[LDA] cubic BaMoO3: conventional cell volume = 63.56 Å³, number of formula units Z = 1
[AM05] BaPd(IO3)4 [#1]: conventional cell volume = 307.4 Å³, number of atoms in the cell = 18
[r2SCAN] B1 baria: conventional cell volume (Z = 4) = 170.5 Å³
[r2SCAN+rVV10] NaMgBO3 [C2/c]: conventional cell volume = 233.5 Å³, number of atoms in the cell = 24